Q: What does r²SCAN+rVV10 give for a P63/mmc Sr (0001)/P4/nmm BaHCl (001) junction (remark: this method failed a lab check: work of separation)?
A: The ideal work of separation (W_sep) is 0.341 J m-2.

Task: estimate the DFT-r2SCAN result for the interface between Hf5Si3 and Si (110), with interfacial Ba.
Answer: interfacial energy 0.93 J m-2

Task: estimate the DFT-r2SCAN result for Be2Na4Rb2O5 [No. 136].
Answer: 4p orbital population per Rb atom (occupied states) 5.9, rubidium 4p band centre (filled states only, valence band top at zero) -10.38 eV, 2p orbital population per O atom (occupied states) 5.3 and oxygen 2p band centre (filled states only, valence band top at zero) -1.37 eV

Q: What does MACE-MPA-0 (machine-learned potential) give for ordered Si0.5Ge0.125Sn0.375 [No. 25] (+1.6% equibiaxial strain in (010), other strain components zero)?
A: The lowest optical-branch frequency at the BZ center (negative for an imaginary mode) is 64.08 1/cm.

Q: What does MS1 give for a neutral Pd-on-Zn antisite in BaPdZnAl [R3m] (32-atom cell, from the pure elements) (remark: doubtful: it includes the strain energy of another functional's geometry)?
A: The defect formation energy is -0.56 eV.

Q: What does DFT-r2SCAN give for ZnCaBaSb2 [No. 36] (using the BaCaZnBi2 cell parameters)?
A: The average nearest-neighbor distance is 3.046 angstrom and the average first-shell bond length around the Sb site is 3.146 angstrom.

Q: What does TM give for AuLiNi6Pt4 [No. 139]?
A: The net magnetization is 0.39 μB per atom.

Task: estimate the r²SCAN+rVV10 result for UCuRa2S5 [No. 36].
Answer: absolute value of the spin moment μ_S at the U site (SOC included) 1.11 μB

Q: What does r²SCAN+rVV10 give for MoRb6P4 [No. 186]?
A: The Mo-site V_zz is 0.80 ×10²¹ V/m², the quadrupole asymmetry parameter for molybdenum is 0.00, the abs(C_Q) for Mo is 0.426 MHz and the Mo NQR frequency ν_NQR (highest line) is 0.128 MHz.

Q: What does r²SCAN+rVV10 give for the (010) surface of SrCaZnSbAs [Cmc21] (ending in Sr over As)?
A: The outward shift δz of outer Sr atoms with respect to mid-slab is -0.32 angstrom.

Task: estimate the r²SCAN+rVV10 with HSE06 band edges result for R-3m CuGaO2 (01-12) on P42/mnm TiO2 (100).
Answer: valence band lineup (CuGaO2 measured from TiO2) 1.77 eV and conduction band lineup (CuGaO2 measured from TiO2) 0.840 eV

Task: estimate the DFT-r2SCAN result for TaZrN3 [No. 62].
Answer: calculated E_g^dir 1.46 eV

Task: estimate the DFT-r2SCAN result for Ca2RhIrGe4 [Amm2].
Answer: Rh-site V_zz -3.89 ×10²¹ V/m²

Q: What does r²SCAN (on a learned potential's structures, which DFT didn't relax again where its forces were small, with any size correction from that potential's own relaxations) give for monoclinic Al2SrO4?
A: The migration energy E_m of Cu_i along the easiest route is 1.433 eV.

Task: estimate the DFT-r2SCAN result for CdAs2O6 [No. 162].
Answer: density 5.97 g/cm^3, decomposition energy (negative if stable) -65 meV/atom and cohesive energy per atom 4.06 eV per atom

Q: What does r²SCAN+SOC give for Zn2Cu4MnSc [No. 123]?
A: The m_L(Cu) with spins along the c direction is 0.002 μB and the Cu orbital moment for magnetization along the a axis is 0.002 μB.

Q: What does DFT-r2SCAN give for MnP2 [No. 58]?
A: The shear modulus is 112 GPa and the elastic modulus (E) is 254 GPa.

Task: estimate the r²SCAN+rVV10 result for TcO3F [No. 14].
Answer: average frequency weighted by the Tc partial VDOS 289 1/cm, average frequency weighted by the O partial VDOS 465 1/cm and average frequency weighted by the F partial VDOS 336 1/cm

Q: What does DFT-r2SCAN give for Cu4LaGeP2 [No. 129]?
A: The ε_2^inter(0.5 eV) is 44, the ε_2^inter(0.75 eV) is 18, the ε_2^inter(1 eV) is 21, the ε_2^inter(1.25 eV) is 19, the ε_2^inter(1.5 eV) is 15 and the ε_2^inter(2 eV) is 18.

Q: What does r²SCAN+rVV10 give for the (1-11) surface of C18H20Cu2I2N2O4S2 [No. 2] (outermost layer a half-occupied layer of H2I2, subsurface H)?
A: The surface energy γ is 0.15 J m-2.

Q: What does r²SCAN+rVV10 give for La4ZnTe3 [Pm-3m]?
A: The bulk modulus B_0 is 57 GPa.

Q: What does r²SCAN+rVV10 give for Cu2SrSb2O4Se2 [No. 139]?
A: The unscreened plasma frequency is 2.69 eV, the rms band velocity at the Fermi level is 4.07 ×10⁵ m/s, the ρ·λ is 29.2 ×10⁻¹⁶ Ω m², the ω_p,min is 0.43 eV, the ħω_p (max) is 3.28 eV and the ρ_0λ along the best axis is 19.8 ×10⁻¹⁶ Ω m².

Q: What does r²SCAN+rVV10 give for HfMoSe3Te [P3m1]?
A: The lowest optical-branch frequency at the BZ center (negative for an imaginary mode) is 18.95 1/cm.

Task: estimate the PET-OMAD-S+D3(BJ) (machine-learned potential) result for Sc2SSe2 [R-3m].
Answer: volume per atom 20.6 A^3/atom

Q: What does r²SCAN+rVV10 shifted to the HSE06 gap give for C14H8Cd3N10S6 [No. 2]?
A: The refractive index at 589 nm in a direction 42° from the a axis is 1.69, the RI at 589 nm (36° from the c axis) is 1.81 and the principal refractive index at 589 nm (55° from b) is 2.19.

Task: estimate the SCAN result for Mo2MnMgO8 [No. 3] (SL with (m, n) = (1, 1)).
Answer: net magnetization 0.42 μB per atom

Q: What does DFT-r2SCAN give for Mn3La2Ge5 [No. 72]?
A: The PDOS(E_F) of lanthanum 5d orbitals per eV per atom of La is 0.51, the PDOS(E_F) of lanthanum 4f orbitals per eV per atom of La is 0.087, the PDOS(E_F) of manganese 3d orbitals per eV per atom of Mn is 0.59, the PDOS(E_F) of germanium 4s orbitals per eV per atom of Ge is 0.031 and the PDOS(E_F) of germanium 4p orbitals per eV per atom of Ge is 0.21.

Q: What does DFT-r2SCAN give for Al2Cu2TeS3 [No. 5]?
A: The average frequency weighted by the Cu partial VDOS is 113 1/cm, the average frequency weighted by the Al partial VDOS is 312 1/cm, the average frequency weighted by the Te partial VDOS is 127 1/cm and the average frequency weighted by the S partial VDOS is 269 1/cm.

Q: What does DFT-r2SCAN give for TiPtNiCd [I-4m2]?
A: The N(E) within ~0.4 eV of E_F is 0.637 states/eV per atom.

Q: What does DFT-r2SCAN give for Sr6IrIn2 [P21/c]?
A: The average Bader charge of Sr is 1.16 e, the average Bader charge of Ir is -2.31 e and the average Bader charge of In is -2.33 e.

Q: What does DFT-HSE06 give for an aluminum atom occupying a magnesium lattice site in sodalite-type Mg4P6N12S?
A: The (+/-) level relative to the valence band maximum is 5.25 eV, the (+/-) level's depth below the conduction band minimum is 1.10 eV, the (-/3-) level relative to the valence band maximum is 6.25 eV and the (-/3-) level's depth below the conduction band minimum is 0.10 eV.

Task: estimate the DFT-r2SCAN result for MgHf2Mo [P4/mmm].
Answer: nearest-neighbour bond length d(Hf–Mo) 2.84 angstrom and nearest-neighbour bond length d(Mg–Hf) 3.12 angstrom